crystal	space group	case	method	remark	result
amorphous Fe72B20Co8	-	-	DFT-r2SCAN	a learned potential made the glass	ρ 7.46 g/cm^3
V2CrGa	P4/mmm	-	DFT-r2SCAN	-	NN V–Cr separation 2.57 Å; NN V–Ga separation 2.65 Å
MgBr2	#164	-	r²SCAN+rVV10	-	max. phonon frequency 340 cm^-1; highest long-wavelength LO phonon frequency ω_LO 340 cm^-1; phonon band center 149 cm^-1; first-moment Debye temperature 287 K; largest phonon band gap 43 cm^-1; zero-point energy (ZPE) 27.8 meV per atom
CaIrSi3	I4mm	-	DFT-r2SCAN	-	electron occupation of the 5d subshell per iridium atom 8.2; E_F-referenced center of mass of the occupied Ir 5d partial DOS -3.62 eV; electron occupation of the 3p subshell per silicon atom 2.9; E_F-referenced center of mass of the occupied Si 3p partial DOS -3.95 eV
Al2Ga2As2O9	#55	substitutional Er impurity at the As site	r²SCAN with HSE06 band edges	-	free-to-bound emission linewidth at room temperature (hole capture in charge state -2) 0.74 eV
Cu3Ti3N	#227	-	DFT-r2SCAN	-	mean atoms-in-molecules (AIM) charge on Ti 1.39 e; mean atoms-in-molecules (AIM) charge on Cu -0.74 e; mean atoms-in-molecules (AIM) charge on N -1.93 e
NbS3-I	P-1	Mo substituting for Nb (site 1 of 2), 1 in 8	PET-MAD-S 1.6+D3(BJ) (machine-learned potential)	-	substitution energy E_sub 1.85 eV
TlKI2	#160	-	r²SCAN+SOC	-	conduction-band effective mass 0.43 m_0
LiGeSbTe3	#156	-	DFT-HSE06	-	ΔH_f -0.33 eV atom⁻¹
PmNaS2	#166	-	DFT-r2SCAN	-	ΔH_f -2.10 eV atom⁻¹
2H-MoS2	#194	antisite S on the Mo sublattice	DD-RSH-CAM	-	ZPL (h⁺ capture at q = -1) 0.78 eV; Franck–Condon shift for hole capture at charge -1 0.04 eV; emission peak energy for radiative hole capture in charge state -1 0.74 eV; free-to-bound emission linewidth at room temperature (hole capture in charge state -1) 0.11 eV
GaTi4N2(130) surface	#63	-	the study of adsorption in HSE06 (starting from r²SCAN's structures)	-	HSE06 adsorption energy of H -1.24 eV; HSE06 adsorption energy of N -2.25 eV; difference in adsorption energies (H minus N) at the HSE06 level 1.01 eV